Computed values

## Hf$_3$TaPd$_2$Sb$_6$ [Fmm2]
HSE06 hybrid DFT results
formation energy from the elements: -0.51 eV atom⁻¹

## Sc$_2$Mg$_2$Cu$_2$AgZn [P$\bar{4}$m2]
r2SCAN meta-GGA results
formation energy from the elements: -0.24 eV atom⁻¹

## Rh$_2$IrGa$_8$ [C2/m]
r2SCAN meta-GGA results
formation energy from the elements: -0.40 eV atom⁻¹

## BaSrAuBi [F$\bar{4}$3m]
DFT-LDA results
formation energy from the elements: -0.87 eV atom⁻¹

## K4NaPu3O12 [Im-3m, #229]
r2SCAN meta-GGA results
formation energy from the elements: -2.50 eV atom⁻¹

## rubidium tetrachloromanganate(II) [I4/mmm]
r²SCAN+U+rVV10 results
formation energy from the elements: -2.03 eV atom⁻¹

## La$_2$CdSi [Fm$\bar{3}$m]
optB88-vdW results
formation energy from the elements: -0.45 eV atom⁻¹

## Pd$_8$AsP$_2$ [Cm]
r2SCAN meta-GGA results
formation energy from the elements: -0.43 eV atom⁻¹

## Sn$_6$GeSi$_3$ [R3m]
DFT (PBEsol) results
formation energy from the elements: 0.14 eV atom⁻¹

## BaP$_4$Te$_2$ [Pnma]
r²SCAN+rVV10 results
formation energy from the elements: -0.64 eV atom⁻¹

## Ba$_3$InS$_4$Cl [I4/mcm]
DFT (PBE) results
formation energy from the elements: -1.80 eV atom⁻¹

## Cu$_5$Sn$_2$S$_7$ [C2]
r2SCAN meta-GGA results
formation energy from the elements: -0.44 eV atom⁻¹